{"compound": "SrPd₂Sb₂", "space_group": "P4/nmm, tetragonal", "system": "(0 0 1) surface plane, Sr termination above Sb and, on the other side, Pd termination above 2 Sb", "method": "r2SCAN", "mean E_surf [J/m2]": 0.89, "average of the principal surface stresses (mean of both faces, tension positive) [N/m]": -0.2}
{"compound": "Cu₂CdSnTe₃Se", "space_group": "Cm, monoclinic", "system": "(1 1 0) surface plane, half a layer of Cd termination above Te", "method": "r2SCAN+rVV10", "mean E_surf [J/m2]": 0.54, "average of the principal surface stresses (mean of both faces, tension positive) [N/m]": 0.0}
{"compound": "PbSnTe2", "space_group": "R3m", "system": "(10-14) surface, ending in Te over Pb and, on the other side, ending in Te over Sn", "method": "r2SCAN+rVV10", "mean E_surf [J/m2]": 0.47, "average of the principal surface stresses (mean of both faces, tension positive) [N/m]": 0.5}
{"compound": "SrTiVO₅", "space_group": "C2/c, monoclinic", "system": "(0 0 1) surface plane, half a layer of O termination above half a layer of O and Ti and, on the other side, half a layer of O termination above half a layer of O and SrVO", "method": "r2SCAN", "mean E_surf [J/m2]": 1.22, "average of the principal surface stresses (mean of both faces, tension positive) [N/m]": -1.1}
{"compound": "Eu₈In₃", "space_group": "P-1, triclinic", "system": "(0 1 0) surface plane, In termination above 2 Eu and, on the other side, Eu termination above Eu₂In", "method": "r2SCAN", "mean E_surf [J/m2]": 0.67, "average of the principal surface stresses (mean of both faces, tension positive) [N/m]": 0.3}
{"compound": "Ba₂Nb₅O₉", "space_group": "P4/mmm, tetragonal", "system": "(1 0 0) surface plane, Ba₂NbO₄ termination above Nb₄O₅ and, on the other side, Nb₄O₅ termination above Ba₂NbO₄", "method": "r2SCAN", "mean E_surf [J/m2]": 1.33, "average of the principal surface stresses (mean of both faces, tension positive) [N/m]": 2.4}
{"compound": "Ca₂PdPt₃Ge₄", "space_group": "P-4m2, tetragonal", "system": "(1 0 0) surface plane, CaPdPtGe₂ termination above CaPt₂Ge₂ and, on the other side, CaPt₂Ge₂ termination above CaPdPtGe₂", "method": "r2SCAN", "mean E_surf [J/m2]": 0.97, "average of the principal surface stresses (mean of both faces, tension positive) [N/m]": 1.4}
{"compound": "CaV4O10", "space_group": "Pmm2", "system": "(001) surface, ending in 2 O over 2 V and, on the other side, ending in 2 O over Ca", "method": "r2SCAN", "mean E_surf [J/m2]": 0.55, "average of the principal surface stresses (mean of both faces, tension positive) [N/m]": 0.8}